With r2SCAN+U, we obtain for Cu2PoO4 [I41/a] a magnetic moment per formula unit of 0.00 μB.

Calculations on RuZnP [P4/nmm] with DFT (r2SCAN) yield a magnetic moment per formula unit of 0.00 μB.

Calculations on the K-Na-Au compound K2NaAu2 [P42/mnm] with DFT (r2SCAN) yield a magnetic moment per formula unit of 0.00 μB.

With r2SCAN+U, we obtain for K4MgCr2F11 [P4/mmm] (remark: the magnetic order is undecided) a magnetic moment per formula unit of 7.00 μB.

Calculations on defect chalcopyrite ZnGa2Se4 [I-4] with hybrid DFT (HSE06) yield a magnetic moment per formula unit of 0.00 μB.

Calculations on the Ba-Ni compound Ba2Ni3 [P-3m1] with DFT (PBEsol) yield a magnetic moment per formula unit of 0.00 μB.

Calculations on the Fe-Ni compound FeNi2 [I4/mmm] with DFT (PBE) yield a magnetic moment per formula unit of 3.82 μB.

Calculations on VPd3Au12 [P4/mmm] with DFT (r2SCAN) yield a magnetic moment per formula unit of 0.00 μB.

Calculations on the scandium zirconium telluride Sc2Zr3Te6 [P-3m1] with r2SCAN+rVV10 yield a magnetic moment per formula unit of 0.00 μB.

Calculations on the rubidium uranium sulfide RbUS2 [R-3m] with DFT (PBE) yield a magnetic moment per formula unit of 0.00 μB.

Calculations on MgSc2WN4 [P63/mmc] with DFT (r2SCAN) yield a magnetic moment per formula unit of 0.00 μB.

With DFT (r2SCAN), we obtain for Yb2FeAl3 [R-3m] a magnetic moment per formula unit of 2.47 μB.